Simulation summary

rocksalt hafnium carbide was studied in r²SCAN, where its total e–ph coupling constant equals 0.19, its relative contribution of the three lowest phonon branches to λ equals 35 %, its Tc equals 0.00 K, its superconducting Tc from anisotropic theory equals 0.00 K, its γ (with electron-phonon mass enhancement) equals 0.65 mJ/(K² mol of formula units) and its D(EF) including both spins equals 0.12 per eV per atom. Measurements on it find a Sommerfeld coefficient of 0.75 mJ/(mol K²) (nearly stoichiometric, composition closest to 1:1).
Within r²SCAN, ZnNa₂Si₂O₆ [Fdd2] is found to have a CV,m at 50 K of 31 J/(mol K), a CV,m at 100 K of 84 J/(mol K), a CV,m at 200 K of 153 J/(mol K), a CV,m at 298 K of 192 J/(mol K), a CV,m at 600 K of 244 J/(mol K) and a CV,m at 1000 K of 262 J/(mol K).
PtRuTi [Cm] was studied in r²SCAN, where its hull distance equals 66 meV per atom, its cohesive energy Ec equals 6.28 eV atom⁻¹, its density of states at the Fermi level equals 0.57 per eV per atom, its bare electronic specific heat coefficient γ equals 4.05 mJ/(mol K²), its ρ equals 12.99 g/cc and its ΔHf (incl. SOC) equals -0.725 eV atom⁻¹.
LiSrSbS3 [P21/c] was studied in r²SCAN, where its 50 K vibrational entropy equals 24.6 J/(mol K), its 100 K vibrational entropy equals 69.0 J/(mol K), its 200 K vibrational entropy equals 145.2 J/(mol K), its 298 K vibrational entropy equals 198.6 J/(mol K), its 600 K vibrational entropy equals 298.8 J/(mol K) and its 1000 K vibrational entropy equals 374.4 J/(mol K).
PdMgTe [F-43m] was studied in r²SCAN, where its hull distance equals 38 meV per atom, its cohesive energy Ec equals 3.44 eV atom⁻¹, its density of states at the Fermi level equals 0.03 per eV per atom, its bare electronic specific heat coefficient γ equals 0.24 mJ/(mol K²), its ρ equals 6.67 g/cc and its ΔHf (incl. SOC) equals -0.736 eV atom⁻¹.
Within r²SCAN, Ga₃IrRh₂Hf₃ [P-62m] is found to have a hull distance of 33 meV per atom, a cohesive energy Ec of 5.94 eV atom⁻¹, a density of states at the Fermi level of 0.40 per eV per atom, a bare electronic specific heat coefficient γ of 8.37 mJ/(mol K²), a ρ of 12.72 g/cc and a ΔHf (incl. SOC) of -0.870 eV atom⁻¹.
TbRhIn5 [P4/mmm] was studied in r²SCAN, where its hull distance equals 0.0 meV per atom, its density of states at the Fermi level equals 0.29 per eV per atom, its bare electronic specific heat coefficient γ equals 4.76 mJ/(mol K²) and its ρ equals 8.71 g/cc.
MgCaSrAsSb [Cmc2₁] was studied in r²SCAN, where its softest optical mode frequency at q = 0 (negative if unstable) equals 59.09 cm⁻¹, its coefficient of linear expansion at 300 K averaged over the three principal axes equals 12.78 ppm/°C, its mode-averaged Grüneisen parameter at T = 300 K equals 1.153, its constant-pressure heat capacity at 300 K equals 120.35 J/(mol K) and its entropy at 298.15 K equals 183.80 J/(mol K).
Within r²SCAN, Ni6CuSn [P-6m2] is found to have a hull distance of 76 meV per atom, a cohesive energy Ec of 4.38 eV atom⁻¹, a density of states at the Fermi level of 0.98 per eV per atom, a bare electronic specific heat coefficient γ of 18.40 mJ/(mol K²), a ρ of 9.46 g/cc and a ΔHf (incl. SOC) of 0.009 eV atom⁻¹.
Within r²SCAN, AlNi₉Ge₂ [P4/mmm] is found to have a hull distance of 0.0 meV per atom, a cohesive energy Ec of 4.74 eV atom⁻¹, a density of states at the Fermi level of 0.58 per eV per atom, a bare electronic specific heat coefficient γ of 16.6 mJ/(mol K²) and a ρ of 8.81 g/cc.
Within r²SCAN, PuLu₄N₅ [I4/mmm] is found to have a hull distance of 19 meV per atom, a cohesive energy Ec of 6.40 eV atom⁻¹, a density of states at the Fermi level of 0.05 per eV per atom, a bare electronic specific heat coefficient γ of 1.2 mJ/(mol K²), a ρ of 12.3 g/cc and a ΔHf (incl. SOC) of -1.954 eV atom⁻¹.
Within r²SCAN, SrMg11Zn [C2/m] is found to have a hull distance of 12 meV per atom, a cohesive energy Ec of 1.75 eV atom⁻¹, a density of states at the Fermi level of 0.36 per eV per atom, a bare electronic specific heat coefficient γ of 11.2 mJ/(mol K²) and a ρ of 2.26 g/cc.
Within r²SCAN, Sn₄PdRh₂ [R-3m] is found to have a hull distance of 44 meV per atom, a cohesive energy Ec of 4.43 eV atom⁻¹, a density of states at the Fermi level of 0.38 per eV per atom, a bare electronic specific heat coefficient γ of 6.30 mJ/(mol K²), a ρ of 9.17 g/cc and a ΔHf (incl. SOC) of -0.418 eV atom⁻¹.
Sc8SbTe3 [Pm] was studied in r²SCAN, where its hull distance equals 0.0 meV per atom, its cohesive energy Ec equals 4.39 eV atom⁻¹, its density of states at the Fermi level equals 0.68 per eV per atom, its bare electronic specific heat coefficient γ equals 19.2 mJ/(mol K²), its ρ equals 5.02 g/cc and its ΔHf (incl. SOC) equals -0.916 eV atom⁻¹.
Within PBEsol+DMFT, CaNiS2 [Cmcm] is found to have a Sommerfeld coefficient of 5.132 mJ/(mol K²).
Within r²SCAN, Y₆BaSi₃B₆O₂₄F₂ [P3m1] is found to have a 50 K vibrational entropy of 29 J/(mol K), a 100 K vibrational entropy of 130 J/(mol K), a 200 K vibrational entropy of 378 J/(mol K), a 298 K vibrational entropy of 609 J/(mol K), a 600 K vibrational entropy of 1163 J/(mol K) and a 1000 K vibrational entropy of 1646 J/(mol K).
AlGaPd₆ [Cmmm] was studied in r²SCAN, where its hull distance equals 15 meV per atom, its cohesive energy Ec equals 4.44 eV atom⁻¹, its density of states at the Fermi level equals 0.42 per eV per atom, its bare electronic specific heat coefficient γ equals 7.84 mJ/(mol K²) and its ρ equals 10.4 g/cc.
Within r2SCAN+U, PbCr3(BO3)4 [R32] is found to have a hull distance of 40 meV per atom, a density of states at the Fermi level of 0.04 per eV per atom, a bare electronic specific heat coefficient γ of 2.0 mJ/(mol K²), a ρ of 5.04 g/cc and a ΔHf (incl. SOC) of -2.365 eV atom⁻¹.
Ga₂Ag₂TeS₃ [C2] was studied in r²SCAN, where its 50 K vibrational entropy equals 56.0 J/(mol K), its 100 K vibrational entropy equals 124.0 J/(mol K), its 200 K vibrational entropy equals 228.0 J/(mol K), its 298 K vibrational entropy equals 299.2 J/(mol K), its 600 K vibrational entropy equals 432.8 J/(mol K) and its 1000 K vibrational entropy equals 533.6 J/(mol K).
Y6Al2C [Fm-3m] was studied in r²SCAN, where its hull distance equals 30 meV per atom, its cohesive energy Ec equals 4.77 eV atom⁻¹, its density of states at the Fermi level equals 0.76 per eV per atom, its bare electronic specific heat coefficient γ equals 16.11 mJ/(mol K²) and its ρ equals 4.35 g/cc.
Within r2SCAN, quasi-harmonic to first order, at constant pressure, with the electrons' part, if any, zirconium germanate (ZrGeO4) [I4₁/amd] is found to have a constant-pressure heat capacity Cp at 300 K computed with the r2SCAN functional of 109.2 J/(mol K).
FeP₂S₄ [C2/m] was studied in PBEsol+DMFT, where its Sommerfeld coefficient equals 9.632 mJ/(mol K²).
Within PBEsol+DMFT, gamma-titanium aluminide (TiAl) [P4/mmm] (+3.6% shear strain between [001] and [110]) is found to have a Sommerfeld coefficient of 5.794 mJ/(mol K²).
amorphous Si46H27C14N13 at 2.032 g/cm³ was studied in r2SCAN+rVV10 (remark: a learned potential made the glass), where its phonon entropy at 300 K equals 1.43 k_B per atom and its energy of zero-point motion equals 130 meV per atom.